Computed values

Crystal & Space group & Functional & Conventional cell volume [Å³] & Number of formula units Z \\
\hline
Cd$_3$ZnHgSe$_4$Te & Cm & PBEsol & 562.9 & 2 \\